HgCa2O3 in R-3m by HSE06 -> ω_max(Γ) in HSE06 without LO-TO splitting 693 cm^-1, HSE06-calculated scattering efficiency S of the strongest Raman band above 50 cm⁻¹ 415.1 10⁻⁹ per cm and steradian, HSE06 Raman efficiency summed over all non-longitudinal modes above 50 cm⁻¹ 540.4 10⁻⁹ per cm and steradian, strongest-peak-to-total Raman area ratio A_peak/A_total (HSE06) 77 %, position of the strongest Raman peak (HSE06) 691 cm^-1